InSb, substitutional Zn on the In site by HSE06 -> (0/1-) thermodynamic transition level above the valence band edge 0.02 eV, (0/1-) thermodynamic transition level below the conduction band edge 0.35 eV [measured: InSb (F-43m): defect level above the valence band 10 meV (for Zn, acceptor), defect level above the valence band 9.86 meV, or 0.00986 eV (for Zn, acceptor, In site)]
trigonal La2YS3 (P-3m1, No. 164) by r2SCAN -> average QTAIM charge of La 1.53 e, average QTAIM charge of Y 1.80 e, average QTAIM charge of S -1.62 e
trigonal Zr8C3Sb2N3 (P-3m1, No. 164) by r2SCAN -> shear modulus G 87.5 GPa, tensile modulus 227 GPa, Poisson's ratio ν 0.30, D_calc 7.26 g/cm³, bulk modulus under hydrostatic loading 185 GPa, universal anisotropic index 0.36
niobium arsenide (101) on a boron phosphate (100) substrate by r²SCAN+rVV10 (remark: this method failed a lab check: work of separation) -> ideal work of separation (W_sep) 0.38 J/m2
orthorhombic Cd5S3SeTe (Imm2, No. 44) by PET-OMAD-S (machine-learned potential) -> bulk modulus 54 GPa
orthorhombic Li2Tl (Cmcm, No. 63) by r2SCAN -> position of the reflectivity dip 480 nm, dip reflectivity R_dip 47 %
monoclinic Ca2SiO4 (P2_1/c, No. 14) by r2SCAN -> rms displacement u_rms of O along [100] at T = 298 K 0.088 angstrom, rms vibrational amplitude of O in the b direction at 298 K 0.089 angstrom, r.m.s. amplitude of thermal vibration of O along the c-axis at T = 298 K 0.091 angstrom
triclinic C13H14AgClN2O4S2 (P-1, No. 2) by r²SCAN+rVV10 -> average QTAIM charge of Cl 3.29 e
orthorhombic La2Rh2Sb (Immm, No. 71) by r2SCAN -> theoretical Eg 0.0 eV
triclinic BaFe2(PO4)2 (P1, No. 1), 600 K by r²SCAN+U -> median vg (heat carriers, highest-κ direction) 2.1 km s⁻¹, κ-weighted median phonon lifetime for transport along the most conductive direction 1.7 ps
BaCaZn4 (Immm) by r2SCAN -> Fermi-level DOS projected onto Ba 5d orbitals (per eV per Ba atom) 1.12, Fermi-level DOS projected onto Ca 3d orbitals (per eV per Ca atom) 0.66, Fermi-level DOS projected onto Zn 3d orbitals (per eV per Zn atom) 0.006
pentatungsten trisilicide (101) on a magnesium dititanate (001) substrate by r²SCAN+rVV10 -> shortest interatomic distance across the interface 1.93 angstrom, potential step due to the interface dipole 0.39 eV